Simulation summary

Fe5Co3 (Im-3m) by OFR2 → cell volume V 178.2 Å³, number of atoms in the cell 16
Au5Cu (P4/mmm) by EAM (force field) → cell volume V (6 atoms) 96.80 Å³, volume per atom 16.13 Å³
palladium(IV) oxide (PdO2) (P-3m1, #164) by optB86b-vdW → cell volume V 34.41 Å³, number of formula units Z 1
Ga2AlSb3 (P3m1) by DFT-r2SCAN → cell volume V 348.4 Å³, number of formula units Z 2, volume per atom 29.04 Å³
Sc3Rh4Cu (R-3m, #166) by DFT-r2SCAN → cell volume V (hexagonal axes) 370.3 Å³, number of atoms in the cell 24
Y2AlTaO7 (P21, #4) by DFT-r2SCAN → cell volume V (Z = 4) 513.0 Å³
Co2PdTe6 (P-31m) by r2SCAN+rVV10 → cell volume V 207.9 Å³, number of formula units Z 1
Ca3IrO (Pm-3m) by DFT-r2SCAN → cell volume V 98.55 Å³, number of formula units Z 1